C1 Si5 (P3m1, #156) | GFN1-xTB (tight binding) | unit cell volume (6 atoms): 109.8 Å³ | volume per atom: 18.30 Å³